Simulation summary

Crystal; Symmetry; Functional; Result
MgV2O4; P1; r2SCAN+U shifted to the HSE06 gap; "long-wavelength limit of the optical refractive index n∞ 2.09; ε∞ 4.36; refractive index n (λ = 589 nm) 2.19; static electronic birefringence 0.108; birefringence (λ = 589 nm) 0.154; energy at which direct absorption first reaches 1 per micrometre 2.81 eV"
C22H10F6; P21/c; r2SCAN+rVV10 shifted to the HSE06 gap; "long-wavelength limit of the optical refractive index n∞ 1.93; ε∞ 3.71; refractive index n (λ = 589 nm) 2.07; static electronic birefringence 0.737; birefringence (λ = 589 nm) 0.990; energy at which direct absorption first reaches 1 per micrometre 3.11 eV"
C14H12ClCoN11; P21; r2SCAN+rVV10 shifted to the HSE06 gap; "long-wavelength limit of the optical refractive index n∞ 1.75; ε∞ 3.05; refractive index n (λ = 589 nm) 1.78; static electronic birefringence 0.060; birefringence (λ = 589 nm) 0.064; Abbe coefficient 33"
Rb3HgMn2Cl9; P-3m1; r2SCAN+U+rVV10 shifted to the HSE06 gap; "long-wavelength limit of the optical refractive index n∞ 1.82; ε∞ 3.32; refractive index n (λ = 589 nm) 1.88; static electronic birefringence 0.005; birefringence (λ = 589 nm) 0.015; Abbe coefficient 16"
BaLuF5; C2/c; r2SCAN shifted to the HSE06 gap; "long-wavelength limit of the optical refractive index n∞ 1.55; ε∞ 2.41; refractive index n (λ = 589 nm) 1.56; static electronic birefringence 0.015; birefringence (λ = 589 nm) 0.015; Abbe coefficient 100"
Lu3B5O12; Pmna; r2SCAN shifted to the HSE06 gap; "long-wavelength limit of the optical refractive index n∞ 1.82; ε∞ 3.31; refractive index n (λ = 589 nm) 1.83; static electronic birefringence 0.035; birefringence (λ = 589 nm) 0.036; Abbe coefficient 80"
Cs3Ac2NpSe6; C2/m; r2SCAN+rVV10 shifted to the HSE06 gap; "long-wavelength limit of the optical refractive index n∞ 2.17; ε∞ 4.70; refractive index n (λ = 589 nm) 2.30; static electronic birefringence 0.110; birefringence (λ = 589 nm) 0.186; energy at which direct absorption first reaches 1 per micrometre 2.44 eV"
Cs3VO2(SO4)2; P2/c; r2SCAN shifted to the HSE06 gap; "long-wavelength limit of the optical refractive index n∞ 1.61; ε∞ 2.59; refractive index n (λ = 589 nm) 1.63; static electronic birefringence 0.036; birefringence (λ = 589 nm) 0.039; Abbe coefficient 47"
Ba11W4O23; P1; r2SCAN shifted to the HSE06 gap; "long-wavelength limit of the optical refractive index n∞ 2.00; ε∞ 4.00; refractive index n (λ = 589 nm) 2.05; static electronic birefringence 0.025; birefringence (λ = 589 nm) 0.028; Abbe coefficient 29"
C14H20O2S; P1; r2SCAN+rVV10 shifted to the HSE06 gap; "long-wavelength limit of the optical refractive index n∞ 1.69; ε∞ 2.84; refractive index n (λ = 589 nm) 1.72; static electronic birefringence 0.180; birefringence (λ = 589 nm) 0.204; Abbe coefficient 32"
Cs2Mo3O10; C2/c; r2SCAN shifted to the HSE06 gap; "long-wavelength limit of the optical refractive index n∞ 1.88; ε∞ 3.52; refractive index n (λ = 589 nm) 1.92; static electronic birefringence 0.043; birefringence (λ = 589 nm) 0.046; Abbe coefficient 27"
C12H20Cl8N2Ni3O2; P-1; r2SCAN+rVV10 shifted to the HSE06 gap; "long-wavelength limit of the optical refractive index n∞ 1.73; ε∞ 3.01; refractive index n (λ = 589 nm) 1.77; static electronic birefringence 0.133; birefringence (λ = 589 nm) 0.143; Abbe coefficient 33"